Calculated properties

* YNiO$_{3}$ (yttrium nickelate) (space group #62): DFT (r2SCAN) lead of the lowest order, collinear or not, over parallel spins 0.0 meV per magnetic atom